Calculated properties

wurtzite ZnO, Al–vacancy complex (Al_Zn–V_O) by r²SCAN → pairing energy for (Al_Zn–V_O)[3+] from Al_Zn[+] + V_O[2+] (energy cost of separating the pair) -1.10 eV, pairing energy for (Al_Zn–V_O)[+] from Al_Zn[+] + V_O[0] (energy cost of separating the pair) -1.04 eV
Ca2BiF (calcium bismuth fluoride) in P21/c, Bi-site C (C_Bi), in the growth environment that most promotes this defect by r2SCAN+rVV10 with HSE06 band edges (remark: further charges may be stable) → defect formation energy of the +3 charge state for EF at the valence band edge 4.13 eV, defect formation energy of the +2 charge state for EF at the valence band edge 3.92 eV, defect formation energy of the +1 charge state for EF at the valence band edge 4.09 eV, defect formation energy of the 0 charge state for EF at the valence band edge 3.37 eV, defect formation energy of the -1 charge state for EF at the valence band edge 3.84 eV
La2ScTaO7 in Imma by r²SCAN → hole effective mass along [100] 0.86 m_0, hole eff. mass (b direction) 3.4 m_0, c-axis hole mass mh,c 4.0 m_0
RhPd2 in P-3m1 by r²SCAN → volumetric mass density 12.03 g/cc, signed distance to the hull of all other phases (positive above) 11 meV per atom, cohesion energy 4.54 eV atom⁻¹, electronic DOS g(EF) 1.37 per eV per atom